First-principles data

Compound, Space group, System, Functional, Remark, Static dielectric constant
RbLiO, Pnma, -, r2SCAN, -, 10.6
LiSr2Al(CN2)4, Pban, -, r²SCANh, -, 9.6
Pr(HF)(BF4)2F, P21/m, -, r2SCAN, -, 5.4
BaPdF6, R-3, -, r2SCAN, -, 7.6
NbVO5, P21/c, -, r²SCAN+U, -, 57.5
HfTi2SiC4, P3m1, "biaxial ε_∥ = +0.8%, (0001) plane", r2SCAN, doubtful, 22.7
Sr9As4S15, R3m, -, r²SCAN and r²SCAN+rVV10, -, 10.1
Ca3P4, Fdd2, -, r2SCAN, -, 16.2
Sn3GeO8, P-4m2, "biaxial ε_∥ = +1%, (110) plane", PBEsol, -, 15.6
CaTm2O4, Pnma, -, r2SCAN, -, 25.5
MgMoN2, P63/mmc, -, PBEsol, -, 15.3
NaMgAsO4, I-4, -, r²SCAN+D3(BJ)-ATM, -, 4.8
Mg2Cd3S5, Imm2, "biaxial ε_∥ = -1%, (100) plane", PBEsol, -, 8.2
TiSiC2, P63mc, "[0001], [11-20] shear strain component = +3.6%", PBEsol, doubtful, 24.4
CuAl3Se5, P1, -, r2SCAN, -, 8.4
BAsO3, P21/c, -, r²SCAN and r²SCAN+rVV10, -, 5.9